First-principles data

Li2NiF4 (Imma) was studied in r²SCAN+U, where its magnetization M equals 0.00 μB/atom.
Bi2CoFeO6 (P1) was studied in a test of r²SCAN+U's magnetic order (no splitting calculated), where its HSE06-calculated average altermagnetic (AM) splitting of opposite-spin bands equals 0.000 eV.
Within BEEF-vdW, Sc4MgNi2Pd2 (I4/mmm) is found to have a magnetization M of 0.00 μB/atom.
Within Boltzmann equation in r²SCAN, ZrO2 (P21/m) (temperature: 600) is found to have a κl,avg at T = 600 K (r²SCAN) of 6.4 W/mK.